Computed values

## hexagonal CuSbTh (P$\bar{6}$m2, no. 187)
DFT-HSE06 results
calculated E$_{gap}$ with SO coupling: 0.00 eV